{"formula": "ScAg2GaS4", "sg": "I-4", "xc": "PBEsol", "electron effective mass m* [m₀]": 0.90}
{"formula": "Rb2KH3", "sg": "Immm", "xc": "r2SCAN+rVV10", "electron effective mass m* [m₀]": 0.51}